First-principles data

compound, space group, system, method, remark, result
TaS2, P3m1, -, r²SCAN+rVV10, -, largest atomic moment 0.29 μB; magnetisation 0.00 T; size of the spin polarisation at Fermi level 0.0 %; lead of parallel spins over the best other order -25 meV per magnetic atom
MgZrN2, I4_1/amd, -, "diffusion Monte Carlo on cohesion (with LDA's fixed nodes, against r²SCAN)", -, correction by diffusion Monte Carlo to the cohesive energy 0.03 eV per atom
LiAsF6, R-3, -, r²SCAN+U, -, net moment 0.00 μB per atom
Li2Zr5S8, C2/m, -, r²SCAN, -, volume 18.8 Å³ per atom
MgGeN2, R3m, "(0001) in-plane biaxial strain of +2.4%, no out-of-plane cell relaxation", PBEsol, -, "energy relative to the unstrained cell 13.78 meV/atom; mean in-plane stress, positive in tension 7.533 GPa"
Cu3Cd3P4, P-43m, -, PBEsol, -, lattice constant a 5.673 Å; density 5.928 g/cm³; mean distance to the nearest neighbour 2.436 Å; mean distance from Cd to its 8 nearest neighbours 2.752 Å
Ba3PbSe4, Pm-3m, -, PBEsol, -, mean electronic relative permittivity 7.869; long-wavelength refractive index (mean over directions) 2.805; birefringence (extraordinary less ordinary index) 0.000
K3AuO, Pm-3m, -0.5% biaxial strain in the (001) plane, mBJ, doubtful, mean electron mass 0.52 electron masses